First-principles data

Crystal; Space group; Method; Result
ordered NiGe0.5Si0.5; Pmc21, No. 26; DFT (PBEsol); unit cell volume (8 atoms) 99.61 Å³
Pb6HfO8; Fm-3m; SevenNet-0 (machine-learned potential); "unit cell volume 1116 Å³; number of atoms in the cell 60; volume per atom 18.60 Å³"
MgSc3Ir2; P4/mmm, No. 123; HISS+SOC; "unit cell volume 116.7 Å³; number of formula units Z 1; volume per atom 19.45 Å³"
Li2PdO2; C2/m, No. 12; MACE-MPA-0 (machine-learned potential); "unit cell volume 215.1 Å³; number of formula units Z 4"
BaCrF6; Fm-3m, No. 225; SCAN+rVV10; unit cell volume (32 atoms) 677.2 Å³
ST12 Ge; -; PET-OMAD-S (machine-learned potential); "unit cell volume 242.9 Å³; number of atoms in the cell 12; volume per atom 20.24 Å³"
B19 TiPt; -; MEAM (force field); "unit cell volume 63.22 Å³; number of formula units Z 2; volume per atom 15.80 Å³"
YMnPtP2; I-4m2, No. 119; MACE-MPA-0 (machine-learned potential); "unit cell volume 154.4 Å³; number of formula units Z 2"